First-principles data

We ran BLYP on ZnSe (I-4m2) and found that its unit cell volume is 101.4 Å³ and its number of atoms in the cell is 4.
We ran HSE06 on ordered Cs0.5Na2.5As (Immm) and found that its unit cell volume is 529.6 Å³, its number of atoms in the cell is 16 and its volume per atom is 33.10 Å³.
We ran PET-OMAD-S (machine-learned potential) on Ge2HfTiO6 (Fm-3m) and found that its unit cell volume is 491.6 Å³, its number of formula units Z is 4 and its volume per atom is 12.29 Å³.
We ran PBEsol on ordered Cs0.25Rb0.75CN (Fmm2) and found that its unit cell volume is 1284 Å³ and its number of atoms in the cell is 48.
When TlAsF6 (R-3) is calculated with PBEsol, the unit cell volume (hexagonal axes) is 375.0 Å³, the number of formula units Z is 3 and the volume per atom is 15.62 Å³.
When TiSn3O5 (P2/c) is calculated with r2SCAN+rVV10, the unit cell volume (Z = 4) is 542.5 Å³.
When SrSnAs (Cmcm) is calculated with PET-OMat-S (machine-learned potential), the conventional cell volume (Z = 4) is 353.6 Å³ and the volume per atom is 29.46 Å³.
When SrCaAuAl (Amm2) is calculated with LDA, the conventional cell volume (8 atoms) is 217.3 Å³ and the volume per atom is 27.16 Å³.
We ran PBEsol on K3O4Br (I4/mmm) and found that its unit cell volume (Z = 2) is 352.8 Å³ and its volume per atom is 22.05 Å³.
We ran SevenNet-l3i5 (machine-learned potential) on Rb2AgRuF6 (Fm-3m) and found that its cell volume V (Z = 4) is 708.6 Å³.
We ran PBE+D3 on CsTi3Bi5 (P6/mmm) and found that its cell volume V (Z = 1) is 263.7 Å³ and its volume per atom is 29.30 Å³.
We ran r2SCAN on Ca2BiScO6 (P21/c) and found that its cell volume (Z = 2) is 257.2 Å³.
When HfTa2C3 (P-3m1) is calculated with AM05, the volume of the conventional unit cell (Z = 1) is 67.65 Å³.
We ran r2SCAN+D4 on S4O7Cl6 (C2) and found that its conventional cell volume is 679.3 Å³ and its number of atoms in the cell is 34.
When Sb2B2P3As (P3m1) is calculated with LDA, the unit cell volume is 138.0 Å³ and the number of atoms in the cell is 8.
When Ca2InAlS5 (Cmc21) is calculated with r2SCAN, the cell volume (36 atoms) is 777.6 Å³.
When Na2ClBr (P4/mmm) is calculated with PBEsol+D3(BJ), the volume of the unit cell is 91.43 Å³ and the number of atoms in the cell is 4.
When InGaAlAs3 (Imm2) is calculated with MACE-MPA-0 (machine-learned potential), the unit cell volume is 305.7 Å³, the number of atoms in the cell is 12 and the volume per atom is 25.47 Å³.
When NbFePd4 (Cmmm) is calculated with r2SCAN, the unit-cell volume is 178.8 Å³, the number of formula units Z is 2 and the volume per atom is 14.90 Å³.
When Y2C electride (R-3m) is calculated with BEEF-vdW, the unit cell volume (hexagonal axes, Z = 3) is 206.2 Å³.
We ran r2SCAN on SiSn (I-4m2) and found that its unit-cell volume is 86.27 Å³ and its number of formula units Z is 2.
We ran r2SCAN on cubic Laves phase HfZn2 and found that its unit-cell volume is 385.9 Å³, its number of atoms in the cell is 24 and its volume per atom is 16.08 Å³.
We ran HSE06 on AgSn2 (P63/mmc) and found that its unit cell volume is 144.0 Å³ and its number of formula units Z is 2.
We ran HSE06 on LiCl3 (R-3m) and found that its conventional cell volume (hexagonal axes, Z = 3) is 279.8 Å³.
We ran PBE on LiTlSe2 (I-42d) and found that its volume of the conventional unit cell is 451.5 Å³ and its number of formula units Z is 4.
When Pr10Ge6O27 (P1) is calculated with r2SCAN, the unit cell volume is 600.3 Å³ and the number of atoms in the cell is 43.
When UPd2Al2 (P4/nmm) is calculated with r2SCAN, the unit cell volume is 187.5 Å³ and the number of formula units Z is 2.
We ran MACE-MPA-0 (machine-learned potential) on Ti2TaCu3 (Pmmm) and found that its volume of the conventional unit cell is 87.67 Å³ and its number of formula units Z is 1.
When PbHgSeTe (Pmm2) is calculated with PBEsol, the unit cell volume is 146.7 Å³, the number of atoms in the cell is 4 and the volume per atom is 36.66 Å³.
We ran r2SCAN on CaTi2S4 (P-1) and found that its volume of the conventional unit cell is 284.5 Å³, its number of atoms in the cell is 14 and its volume per atom is 20.32 Å³.
When Sc2Al3SiGe (P1) is calculated with r2SCAN+D3(BJ), the cell volume V (7 atoms) is 118.6 Å³.
When Sr2Ga3 (Fdd2) is calculated with PBEsol, the unit cell volume (Z = 8) is 1017 Å³ and the volume per atom is 25.42 Å³.